First-principles data

According to r2SCAN+rVV10, Mo3TiSe2Te6 [P3m1] (-1% axial strain in the [1-100] direction) (remark: without LO-TO splitting) has a highest optical phonon frequency at Γ of 328 cm^-1.

According to PET-MAD-S 1.6 (machine-learned potential), In3BAs3Sb [Pm] (remark: without LO-TO splitting) has a highest optical phonon frequency at Γ of 520 cm^-1.

According to DFT (PBEsol), the SnAu (100) surface [Pnma] (17.3 Å thick) has a WF of 4.37 eV.

According to HSE06 + SOC, hole carriers in Hf2SrBa2O7 [I4/mmm] has a thermopower at 900 K for a doping level of 1e+18 cm⁻³ of 873 uV/K, a thermopower at 900 K for a doping level of 1e+19 cm⁻³ of 675 uV/K, a thermopower at 900 K for a doping level of 1e+20 cm⁻³ of 477 uV/K and a thermopower at 900 K for a doping level of 1e+21 cm⁻³ of 279 uV/K.

According to DFT (r2SCAN), Hg4MgSc2Li [R-3m] has an E_f of -0.45 eV/atom.

According to DFT (r2SCAN), SrCaTi2N4 [P4mm] has a maximum phonon frequency of 872 cm^-1, a maximum ωLO(Γ) of 872 cm^-1, a phonon band centre of 357 cm^-1, a Debye temperature ΘD based on the mean phonon frequency ⟨ω⟩ of 686 K, a largest gap in the vibrational density of states (VDOS) of 0 cm^-1 and a zero-point vibrational energy (ZPVE) of 66.5 meV/atom.

According to SevenNet-l3i5 (machine-learned potential), AlIn4N2As3 [R3m] has a minimum optical phonon frequency ω_min at the Γ point (imaginary modes negative) of 29.59 cm^-1.

According to DFT (r2SCAN), Pt6Fe5Ge [Immm] has a logarithmic volume derivative of the magnetic moment of 0.34 and a bulk modulus of 212 GPa.

According to DFT (PBEsol), ZnCuIr2 [P4mm] (+0.75% axial strain in the [100] direction) has a minimum optical phonon frequency ω_min at the Γ point (imaginary modes negative) of 112.4 cm^-1.

At the DFT (r2SCAN) level, the SnNiHf10Sb4 (100) surface [I422] (spin polarization neglected) shows a surface energy γ of 1.47 J/m^2.

According to r2SCAN with HSE06 band edges, antisite S on the Zn sublattice in zinc blende ZnS [F-43m] has an unpaired electron number in the q = +2 state of 0.00, an unpaired electron number in the q = +1 state of 1, an unpaired electron number in the q = 0 state of 0.00, an unpaired electron number in the q = -1 state of 1 and an unpaired electron number in the q = -2 state of 0.00.

At the hybrid DFT (HSE06) level, a randomly mixed alloy of CaMo0.5Se0.5O4 [I4_1/a] shows a calculated SOC-corrected band gap of 5.17 eV.

At the DFT (PBEsol) level, AlTe (aluminium monotelluride) [Fm-3m] (-0.75% axial strain in the [001] direction) shows a minimum optical phonon frequency ω_min at the Γ point (imaginary modes negative) of 146.1 cm^-1.

According to r2SCAN with HSE06 band edges, Mn on Y's site in SrYF5 [C2/c] (in the growth that favours it most) has a defect formation energy with EF halfway between the VBM and CBM of 0.14 eV.

At the r2SCAN with HSE06 band edges level, Ga vacancy in SrLaGaO4 [I4mm] (in the growth that favours it most) shows an E_form at the VBM (q = +3) of 2.04 eV, an E_form at the VBM (q = +1) of 3.24 eV, an E_form at the VBM (q = -1) of 6.09 eV, an E_form at the VBM (q = -2) of 7.10 eV and an E_form at the VBM (q = -3) of 9.01 eV.

According to DFT (PBEsol), BaAl2S4 (barium aluminum sulfide) [I422] has a minimum optical phonon frequency ω_min at the Γ point (imaginary modes negative) of 45.62 cm^-1, an average high-frequency dielectric constant of 4.657, a mean κ_lat (T = 300 K) of 4.204 W m-1 K-1, a phonon thermal conductivity perpendicular to the c-axis at 300 K of 2.027 W m-1 K-1, a lattice thermal conductivity κL along c at 300 K of 8.557 W m-1 K-1 and a mean phonon thermal conductivity κph at 300 K, excluding phonon-isotope scattering of 4.231 W m-1 K-1.

At the DFT (r2SCAN) level, NaGe(CO3)(PO4) [P21/m] shows an electron band mass of 0.71 m0.

At the SCAN level, AlNbTaTi [F-43m] (keeping the TiTaMoAl lattice) shows an electronic DOS in a window of about ±0.2 eV centered on the Fermi energy of 0.803 states/eV per atom and an average vF of 3.256 10⁵ m/s.

According to DFT (r2SCAN), V substituting for Sn in a sheet of TiSn2S6 (25% V) has an ionisation energy of 6.37 eV.

At the hybrid DFT (HSE06) level, LiMgAlMo3O12 [R-3] shows a calculated minimum direct energy gap of 5.60 eV, a calculated SOC-corrected band gap of 5.50 eV, a ρ of 3.36 g cm⁻³ and a decomposition energy ΔEd (compound minus competing phases) of 5 meV/atom.

According to DFT (r2SCAN), Ga5Au2Ca [Immm] has an imaginary part of the dielectric constant due to interband transitions at 0.5 eV of 78, an imaginary part of the dielectric constant due to interband transitions at 0.75 eV of 46, an imaginary part of the dielectric constant due to interband transitions at 1 eV of 46, an imaginary part of the dielectric constant due to interband transitions at 1.25 eV of 38, an imaginary part of the dielectric constant due to interband transitions at 1.5 eV of 46 and an imaginary part of the dielectric constant due to interband transitions at 2 eV of 30.

At the DFT (r2SCAN) level, calcite-type AlBO3 [R-3c] shows a r2SCAN electronic dielectric constant of 3.04.

According to hybrid DFT (HSE06), a neutral vacant Cu site in AuCuLaGe2 [I-4m2] (25-atom supercell) has an electronic DOS in a window of about ±0.4 eV centered on the Fermi energy of 0.266 states/eV per atom.

At the hybrid DFT (HSE06) level, a substitutional Be impurity at the Ga site neighboring antisite As on the Ga sublattice in zinc blende gallium monoarsenide [F-43m] shows a trap level Et − Ev (+1/0) of 0.74 eV, a trap depth Ec − Et (+1/0) of 0.61 eV, a trap level Et − Ev (0/-1) of 1.10 eV and a trap depth Ec − Et (0/-1) of 0.25 eV.